DFT results

PdInBi (F-43m) by r²SCAN -> energy above hull 67 meV/atom, cohesive energy 3.24 eV/atom, states at Fermi level 0.36 per eV per atom, unenhanced Sommerfeld coefficient 2.52 mJ/(mol K²), density 9.88 g/cm³, formation energy with spin-orbit coupling -0.291 eV/atom